First-principles data

Calculations on Ba4RhO6 (I4/mmm, tetragonal) with DFT-r2SCAN yield a magnetization M of 0.10 μB per atom.
Calculations on Cs2BaPaSe4 (P2/m, monoclinic) with r²SCAN+rVV10 yield a nearest-neighbour Pa–Se distance of 2.84 angstrom, a nearest-neighbour Ba–Se distance of 3.21 angstrom and a nearest-neighbour Cs–Se distance of 3.53 angstrom.
Calculations on NbPtSi(001) surface (Pnma, orthorhombic) (outermost layer Nb, subsurface Si) with DFT-r2SCAN yield a Δz of surface Nb (positive away from the slab center) of -0.18 angstrom.
With DFT-r2SCAN, we obtain for Y3Cu2B2N3 (I4/mmm) (remark: metallic, and in good metals electrons carry most of the heat) a ratio of bulk modulus to shear modulus of 1.60, a longitudinal wave speed cL of 7.16 km/s, a shear wave velocity of 4.18 km/s, an average speed of sound of 4.64 km/s, a θD of 597 K and a minimum lattice thermal conductivity κ_min of 1.6 W/m·K.
Calculations on SrSnF6 (R-3m, rhombohedral) with MACE-MPA-0 (machine-learned potential) (remark: without LO-TO splitting) yield a maximum zone-center phonon frequency (no LO-TO splitting) of 569 1/cm.
Calculations on MgNiGe2O6 (R3, rhombohedral) with DFT-HSE06 yield a max. atomic moment of 1.71 μ_B, a magnetization of 0.00 T and an energy by which FM order is favored over the best competing order of -2 meV per magnetic atom.
With GW (G0W0 from r²SCAN), we obtain for ZnNiF6 (R-3, rhombohedral) a theoretical band-gap energy of 3.58 eV.
Calculations on CoNb2(P2O7)3 (P21/c) with DFT-HSE06 yield a theoretical band-gap energy of 2.45 eV.
With DFT-HSE06, we obtain for vanadium(IV) oxybromide (Immm, orthorhombic) a theoretical electronic band gap of a single layer of 1.03 eV.
With DFT-r2SCAN, we obtain for Sr4CaAu2O8 (I4/mmm, tetragonal) a static relative permittivity of 19.2.
With DFT-r2SCAN, we obtain for Zr4InC2S(11-20) surface (P-6m2, hexagonal) (thickness t = 8.4 Å) an E_surf of 2.19 J/m^2.
Calculations on Ba on K's site in KLaS2 (R-3m) (in the growth that favours it most) with r²SCAN+rVV10 with HSE06 band edges yield a defect formation energy ΔHD,q (q = +1, EF = EV) of -2.78 eV and a defect formation energy ΔHD,q (q = 0, EF = EV) of 0.63 eV.